Simulation summary

With r2SCAN, we obtain for Y4RhSi3 (space group C2/m) a unit-cell volume of 703.7 Å³, a number of atoms in the cell of 32 and a volume per atom of 21.99 Å³. With r2SCAN+rVV10, we obtain for Na$_4$LiF$_5$ (sodium lithium fluoride) (space group I4/m, No. 87) a unit-cell volume of 224.0 Å³ and a number of formula units Z of 2. With rMS-RPBEl, we obtain for Ce$_2$FeNiN (cerium iron nickel nitride) (space group P4/mmm, No. 123) a unit-cell volume of 85.73 Å³ and a number of formula units Z of 1. Calculations on AgAlS$_2$O$_8$ (space group C2/m, No. 12) with PBEsol yield a unit-cell volume (24 atoms) of 297.2 Å³. With EAM (force field), we obtain for Zr$_2$Fe$_3$Ni intermetallic (space group R$\bar{3}$m, No. 166) (remark: not the ground state) a unit-cell volume (hexagonal axes, 18 atoms) of 245.3 Å³. Calculations on ScIn$_2$Ga$_2$N$_5$ (scandium indium gallium nitride) (space group Cm, No. 8) with r2SCAN yield a unit-cell volume of 271.1 Å³ and a number of formula units Z of 2. Calculations on Sc$_2$SbAsSe$_4$Te$_2$ (space group Pm, No. 6) with PET-OMAD-S+D3(BJ) (machine-learned potential) yield a unit-cell volume of 236.7 Å³ and a number of atoms in the cell of 10. With LDA, we obtain for Ag$_2$TlAlS$_4$ (silver thallium aluminum sulfide) (space group I$\bar{4}$, No. 82) a unit-cell volume (Z = 2) of 358.4 Å³.